Within r²SCAN, GaIr$_2$Mg$_2$ [Immm] is found to have a states at the Fermi level per eV per atom of its element (Ir 5d) of 0.47, a states at the Fermi level per eV per atom of its element (Ga 4s) of 0.052 and a states at the Fermi level per eV per atom of its element (Ga 4p) of 0.21.
Within r²SCAN, SnRh$_2$BaGe [I4mm] is found to have a states at the Fermi level per eV per atom of its element (Ba 5d) of 0.20, a states at the Fermi level per eV per atom of its element (Rh 4d) of 0.23, a states at the Fermi level per eV per atom of its element (Sn 5s) of 0.021, a states at the Fermi level per eV per atom of its element (Sn 5p) of 0.29, a states at the Fermi level per eV per atom of its element (Ge 4s) of 0.042 and a states at the Fermi level per eV per atom of its element (Ge 4p) of 0.15.
Rh$_5$Ta$_4$ [I4/mmm] was studied in r²SCAN, where its states at the Fermi level per eV per atom of its element (Ta 5d) equals 0.96 and its states at the Fermi level per eV per atom of its element (Rh 4d) equals 0.56.
Within r²SCAN, Sn$_4$Rh$_2$Ni [R$\bar{3}$m] is found to have a states at the Fermi level per eV per atom of its element (Ni 3d) of 0.50, a states at the Fermi level per eV per atom of its element (Rh 4d) of 0.46, a states at the Fermi level per eV per atom of its element (Sn 5s) of 0.063 and a states at the Fermi level per eV per atom of its element (Sn 5p) of 0.28.
Within r²SCAN, Sc2TiCo2 [Immm] is found to have a states at the Fermi level per eV per atom of its element (Sc 3d) of 0.46, a states at the Fermi level per eV per atom of its element (Ti 3d) of 0.89 and a states at the Fermi level per eV per atom of its element (Co 3d) of 0.36.
Ga$_2$Ru$_3$Cr [P4/mmm] was studied in r²SCAN, where its states at the Fermi level per eV per atom of its element (Cr 3d) equals 0.92, its states at the Fermi level per eV per atom of its element (Ru 4d) equals 0.76, its states at the Fermi level per eV per atom of its element (Ga 4s) equals 0.021 and its states at the Fermi level per eV per atom of its element (Ga 4p) equals 0.10.
Mg6Ag5Zn [P2/m] was studied in r²SCAN, where its states at the Fermi level per eV per atom of its element (Ag 4d) equals 0.023 and its states at the Fermi level per eV per atom of its element (Zn 3d) equals 0.003.
AgY$_2$Ge$_3$ [Fmmm] was studied in r²SCAN, where its states at the Fermi level per eV per atom of its element (Y 4d) equals 0.49, its states at the Fermi level per eV per atom of its element (Ag 4d) equals 0.046, its states at the Fermi level per eV per atom of its element (Ge 4s) equals 0.024 and its states at the Fermi level per eV per atom of its element (Ge 4p) equals 0.10.